First-principles data

| compound | symmetry | method | net magnetic moment [μB per formula unit] |
|---|---|---|---|
| CrO<sub>2</sub> | Pnma | r²SCAN+U | 2.00 |